Computed values

Q: What does r2SCANh give for Bi2HfO4Br2 [I4/mmm, #139]?
A: The magnetic moment is 0.00 μ_B/atom.

Task: estimate the r2SCAN result for lithium beryllium silicate (Li2BeSiO4) [I-42m, #121].
Answer: magnetic moment 0.00 μ_B/atom

Q: What does r2SCAN give for BaLu2Se4 [Cmcm, #63]?
A: The magnetic moment is 0.00 μ_B/atom.

Task: estimate the HSE06 result for tetragonal zirconium oxysulfide.
Answer: magnetic moment 0.00 μ_B/atom

Task: estimate the r2SCAN+D4 result for mercurous fluoride (HgF) [I4/mmm, #139].
Answer: magnetic moment 0.00 μ_B/atom

Task: estimate the PBE result for ScZr3Cd4 [I4/mmm].
Answer: magnetic moment 0.00 μ_B/atom

Q: What does rev-vdW-DF2 give for KSnSb [P63mc, #186]?
A: The magnetic moment is 0.00 μ_B/atom.

Q: What does r2SCAN+rVV10 give for Mn(NH3)2Cl2 [C2/m]?
A: The magnetic moment is 0.00 μ_B/atom.

Q: What does r2SCAN+rVV10 give for iron(III) bromide (FeBr3) [R-3, #148]?
A: The magnetic moment is 0.00 μ_B/atom.

Task: estimate the PBE result for PbCl3 [R-3, #148].
Answer: magnetic moment 0.00 μ_B/atom

Q: What does r2SCAN give for VMo2Re [Fm-3m, #225]?
A: The magnetic moment is 0.00 μ_B/atom.

Q: What does PBE give for RbVF6 [Fm-3m]?
A: The magnetic moment is 0.00 μ_B/atom.